Simulation summary

rVV10 predicts that a sheet of MgSnGe2O6 (space group R3) (3 layers) (remark: doubtful: this method may have relaxed the cell to another structure than the given one) has a cleavage energy of 0.52 J/m2.
PET-OMat-S+D3(BJ) (machine-learned potential) gives a two-dimensional structure of antimony monophosphide (space group R3m, #160) (5 ML) a cleavage energy of 1.05 J/m2.
r2SCAN+D3(BJ) predicts that a two-dimensional structure of vanadium(IV) oxyfluoride (space group Imm2, #44) (2 ML) has a cleavage energy of 0.31 J/m2.
r2SCAN+D3(BJ) gives a two-dimensional structure of copper metagermanate (space group C2/m, #12) (2 ML) (remark: not the ground state) a cleavage energy of 0.48 J/m2.
r2SCAN+rVV10 predicts that a two-dimensional structure of CoFeIP (space group Pmm2, #25) (3 ML) has a cleavage energy of 0.63 J/m2.
r2SCAN+rVV10 predicts that a sheet of ZrSnS4 (space group Pmn21) (2 layers) has a cleavage energy of 0.28 J/m2.
r2SCAN+rVV10 gives a two-dimensional structure of Pt₃Se₇TeTi (space group Cm, #8) (1 monolayer) a cleavage energy of 0.32 J/m2.
rVV10 predicts that a two-dimensional structure of AsGe₃P₂ (space group C2/m, #12) (1 monolayer) has a cleavage energy of 0.43 J/m2.
rVV10 gives a two-dimensional structure of CoTaTe₅ (space group Cmcm, #63) (1 monolayer) a cleavage energy of 0.50 J/m2.
rVV10 gives a two-dimensional structure of CNb₂Se₂ (space group P-3m1, #164) (2 ML) a cleavage energy of 0.51 J/m2.
HSE06+D3 gives a two-dimensional structure of Hf₃S₈Ti (space group R-3m, #166) (1 monolayer) a cleavage energy of 0.23 J/m2.
rev-vdW-DF2 gives a two-dimensional structure of HfS₈TiZr₂ (space group P2, #3) (1 monolayer) a cleavage energy of 0.34 J/m2.
rVV10 predicts that a two-dimensional structure of Se₄SnZr (space group Imm2, #44) (2 ML) has a cleavage energy of 0.44 J/m2.
rVV10 gives a two-dimensional structure of Hf₃S₈Sn (space group P2/m, #10) (1 monolayer) a cleavage energy of 0.36 J/m2.
r2SCAN+D3(BJ) predicts that a sheet of SrTl2O2 (space group R-3m) (2 layers) has a cleavage energy of 0.38 J/m2.
rVV10 gives a sheet of InGa5Te3Se3 (space group Cm) (1 layer) a cleavage energy of 0.35 J/m2.
r2SCAN+rVV10 predicts that a two-dimensional structure of MoS₂Te₂W (space group Pm, #6) (3 ML) has a cleavage energy of 0.24 J/m2.
rVV10 gives a two-dimensional structure of diindium trisulfide (space group Cmc2₁, #36) (2 ML) a cleavage energy of 0.37 J/m2.
r2SCAN+D3(BJ)-ATM predicts that a two-dimensional structure of GeInS₃ (space group P-31m, #162) (4 ML) has a cleavage energy of 0.23 J/m2.